compound  space group  case  theory  cubic forces at classical thermal displacements percent of harmonic  four phonon percent of heat carrying phonons scattering  tunnelling percent of conductivity
Zn$_2$SeO$_3$F$_2$  Pnma, no. 62  calculated at 600 K  r²SCAN  23  12  33